Computed values

HfGe in No. 194
functional: DFT (r2SCAN)
unit cell volume (4 atoms): 78.64 Å³

Sr2ThC6 in No. 139
functional: r2SCAN+rVV10
unit cell volume: 305.8 Å³
number of formula units Z: 2
volume per atom: 16.99 Å³

BaCdPF in No. 129
functional: DFT (PBEsol)
volume of the unit cell (8 atoms): 173.9 Å³

ScGe2SbS5 in P3m1
functional: DFT (LDA)
unit-cell volume: 180.4 Å³
number of formula units Z: 1

Zn12As7Te2 in No. 1
functional: DFT (r2SCAN)
cell volume V: 463.3 Å³
number of formula units Z: 1

Ti3MoCo2Si2Ge in No. 38
functional: DFT (r2SCAN)
conventional cell volume: 248.0 Å³
number of atoms in the cell: 18

PbMg2H6 in No. 123
functional: hybrid DFT (HSE06)
volume of the unit cell (Z = 1): 114.7 Å³

YOs2P2 in No. 139
functional: DFT (r2SCAN)
conventional cell volume (10 atoms): 158.1 Å³

Li3AsO4 in No. 139
functional: DFT (PBEsol)
unit cell volume (Z = 2): 133.3 Å³

Cd2PI in P3m1
functional: PBE+D3(BJ)
unit cell volume (Z = 1): 125.0 Å³
volume per atom: 31.26 Å³

Co4FeRu3 in No. 229
functional: SCAN+rVV10
volume of the conventional unit cell: 198.8 Å³
number of atoms in the cell: 16

Cd3STe2 in No. 186
functional: r2SCAN+SOC
unit cell volume: 381.4 Å³
number of formula units Z: 2
volume per atom: 31.78 Å³

Ti3Te4 in No. 148
functional: HISS
unit-cell volume (hexagonal axes): 1171 Å³
number of formula units Z: 6

La2Rh3Si in No. 166
functional: DFT (r2SCAN)
unit cell volume (hexagonal axes, Z = 3): 333.7 Å³

CaMgS2O8 in No. 164
functional: MS-B86bl
unit cell volume (12 atoms): 155.7 Å³

Ir2BeZn in No. 123
functional: DFT (r2SCAN)
unit cell volume (4 atoms): 48.84 Å³

ReBO4 in No. 141
functional: DFT (r2SCAN)
conventional cell volume: 211.2 Å³
number of atoms in the cell: 24
volume per atom: 8.800 Å³

LiCeS2 in No. 166
functional: PET-OMat-S (machine-learned potential)
cell volume (hexagonal axes): 266.2 Å³
number of atoms in the cell: 12

Ga4N3P in R3m
functional: DFT (PBEsol)
unit cell volume (hexagonal axes): 319.1 Å³
number of atoms in the cell: 24

S in No. 12
functional: BEEF-vdW
unit cell volume: 465.0 Å³
number of atoms in the cell: 16

CaPdCuGe2 in I-4m2
functional: DFT (r2SCAN)
volume of the unit cell (Z = 2): 180.8 Å³

SrLaMnSbO6 in Pc
functional: r2SCAN+U
conventional cell volume (20 atoms): 265.4 Å³
volume per atom: 13.27 Å³

CoZnO2 in No. 1
functional: rigid-ion Morse (force field)
volume of the conventional unit cell (8 atoms): 94.37 Å³

Mn2FeO3 in No. 15
functional: r2SCAN+U
unit cell volume (24 atoms): 257.3 Å³